Computed values

DFT-r2SCAN predicts that Rb2BiS2F (P-3m1) has an electronic permittivity by r2SCAN of 5.29.
DFT-r2SCAN gives PdSO4 (Im-3m) a volume of 21 Å³/atom.
DFT-r2SCAN gives Lu6YOs3 (P63mc) a net magnetic moment of 0.0 μB/atom.
DD-RSH-CAM with spin-orbit coupling gives Pb2SnF6 (Aem2) a calculated excess of the least direct gap over the band gap by DD-RSH-CAM of 0.19 eV.
DFT-r2SCAN predicts that ZrTi2HfN4 (P4mm) has a formation energy of -1.9 eV/atom.
DFT-r2SCAN gives Sc3CoC4 (Immm) a formation energy of -0.5 eV/atom.
DFT-PBEsol predicts that a neutral Cu-on-Co antisite in CoCuAl2 (P4/mmm) (periodic cell with 32 atoms) has a density of states within about 0.4 eV of the Fermi level of 0.387 states/eV per atom and a largest spin moment on one atom of 0.003 μB.
HSE06@PBE predicts that SiSn (R-3m) has a calculated smallest direct gap of 0.964 eV.
DD-r²SCANH with spin-orbit coupling gives TaOBr3 (Immm) a calculated band gap of 3.9 eV.
DFT-HSE06 predicts that Fe2TiO5 (C2/c) has a calculated band gap of 3.5 eV. In the lab, Fe2TiO5 (pseudobrookite, Cmcm) shows a band gap of 2.3 eV.
GFN1-xTB (tight binding) gives Ga3AlP4 (P-4m2) a volume of 22 Å³/atom.
DFT-r2SCAN gives CuPt5O8 (P-4m2) a formation energy of -0.6 eV/atom.